Calculations on tetragonal TiMoN (P4/nmm, no. 129) with PBEsol+DMFT yield an electronic specific heat coefficient of 3.783 mJ/(mol K²).